First-principles data

| Compound | Symmetry | Case | Method | Remark | Result |
|---|---|---|---|---|---|
| CuCd2AlTe4 | I-4 | - | DD-RSH-CAM with spin-orbit coupling | - | computed band gap 1.94 eV |
| ScAu3 | I4/mmm | - | r2SCAN meta-GGA | - | shear modulus 37.9 GPa; Young's modulus 104 GPa; Poisson ratio 0.37; density 14.7 g/cm³; hydrostatic bulk modulus 135 GPa; universal anisotropy index 1.3 |
| Ba3CrZr2O9 | C2/m | - | r2SCAN+U | without LO-TO splitting | highest zone-center phonon frequency 782 cm-1 |
| α-Ga2O3(0001)–TiCo3 interface | - | - | r2SCAN with HSE06 band edges | this method failed its lab check | electron barrier 0.20 eV; hole barrier 4.43 eV |
| niobium gallium carbide MAX phase | - | +0.8% axial strain in the [11-20] direction | MGGAC | - | density of states within about 0.2 eV of the Fermi level 0.417 states/eV per atom |
| Na3Eu3Bi2Sb | P-62m | - | r2SCAN+rVV10 | - | energy above hull 2 meV/atom; cohesive energy 2.95 eV/atom; density 6.31 g/cm³; formation energy with spin-orbit coupling -0.885 eV/atom |
| La12In3Sn | P4/mmm | - | r2SCAN meta-GGA | - | mean Bader charge (La) 0.59 e; mean Bader charge (In) -1.75 e; mean Bader charge (Sn) -1.85 e |
| Zr2IrSi2 | P4/mbm | - | PBEsol + SOC | - | electron phonon coupling lambda 0.36; three lowest branches share of lambda 25 %; superconducting temperature 0.15 K; superconducting temperature anisotropic 0.21 K; superconducting temperature by McMillan's formula 0.17 K; superconducting temperature by Allen and Dynes formula 0.17 K |
| C7H12O10SZn | Cc | - | r2SCAN+rVV10 | - | energy above hull 108 meV/atom; cohesive energy 4.56 eV/atom; density 2.02 g/cm³ |
| AgIrS2 | P21/m | - | r2SCAN meta-GGA | - | elastic constant (C44) 10.0 GPa; elastic constant (C55) 10.2 GPa; elastic constant (C66) 51.1 GPa; elastic constant (C15) 1.2 GPa; elastic constant (C25) -1.3 GPa; elastic constant (C35) 0.2 GPa |
| BaYAuSe3 | Cmcm | - | HSE06 hybrid DFT | - | formation energy -1.71 eV/atom |
| FePd8 | I4/mmm | - | DFT (PBEsol) | - | phonon-limited resistivity at 300 K 6.0 μΩ cm |
| M-neodymium niobate | - | n-type carriers | HSE06 hybrid DFT | - | Seebeck coefficient at 300 K (doping 1e+18 per cm³) -559 μV/K; Seebeck coefficient at 300 K (doping 1e+19 per cm³) -364 μV/K; Seebeck coefficient at 300 K (doping 1e+20 per cm³) -197 μV/K; Seebeck coefficient at 300 K (doping 1e+21 per cm³) -92 μV/K |
| Sc2ZrTiN4 | P2/m | - | r2SCAN meta-GGA | - | field gradient Vzz (Zr) 0.40 ×10²¹ V/m²; field gradient's asymmetry (Zr) 0.97; quadrupole coupling size (Zr) 1.72 MHz; highest NQR line (Zr) 0.457 MHz; field gradient Vzz (Ti) -0.61 ×10²¹ V/m²; field gradient's asymmetry (Ti) 0.63 |
| BaCaGa3 | Cmcm | - | r2SCAN+rVV10 | - | nearest neighbours (Ga–Ga) 2.43 Å; nearest neighbours (Ca–Ga) 3.31 Å; nearest neighbours (Ba–Ga) 3.37 Å |
| PbIn2PaCl8 | P2/m | - | r2SCAN+rVV10 shifted to the HSE06 gap | - | refractive index at 589 nm (at 28° from c) 1.84; refractive index at 589 nm (along b) 1.93; refractive index at 589 nm (at 40° from a) 1.96 |
| AsP3 | Pm | - | HSE06 hybrid DFT | - | computed layer band gap 1.51 eV |
| Y3FeCo6Ni2 | R-3m | - | r2SCAN meta-GGA | - | electrons per atom (filled shells, Ni 3d) 8.8; band centre from the Fermi level (filled shells, Ni 3d) -2.04 eV |
| Ca3MgBr6Cl2 | C2/m | - | r2SCAN+rVV10 | - | field gradient Vzz (Mg) -0.34 ×10²¹ V/m²; field gradient's asymmetry (Mg) 0.65; quadrupole coupling size (Mg) 1.64 MHz; highest NQR line (Mg) 0.459 MHz; field gradient Vzz (Cl) -4.70 ×10²¹ V/m²; field gradient's asymmetry (Cl) 0.72 |
| CsRb2PO4 | I-42m | - | DFT (PBEsol) | without LO-TO splitting | highest zone-center phonon frequency 951 cm-1 |
| Sc3N2 | P-3m1 | no spin | r2SCAN meta-GGA | - | density 3.82 g/cm³; cohesive energy 6.08 eV/atom; states at Fermi level 0.323 per eV per atom |
| TiCr2Si6 | C222 | - | r2SCAN meta-GGA | - | states at the Fermi level 0.25 per eV per atom |
| zinc metavanadate | Amm2 | - | r2SCAN shifted to the HSE06 gap | - | onset of direct absorption at 1 per μm 3.66 eV; computed onset above band gap 0.35 eV; onset of direct absorption at 10 per μm 3.94 eV; direct absorption at 589 nm 0.00 per μm; efficiency of an ideal solar cell 0.5 μm thick by direct absorption 0.9 % |
| Sr3Co2O5Cl2 | Imm2 | - | r2SCAN+U | - | mean electron effective mass 4.70 m_e |